Computed values

We ran r2SCAN on cubic barium hexafluorostannate (space group #225) (biaxial ε∥ = -1.6%, (001) plane) and found that its lowest optical phonon frequency at Γ (imaginary shown as negative) is -59.32 cm-1, its mean electronic dielectric constant ε∞ is 1.808, its directionally averaged long-wavelength refractive index is 1.345 and its birefringence Δn (ne − no) is -0.003.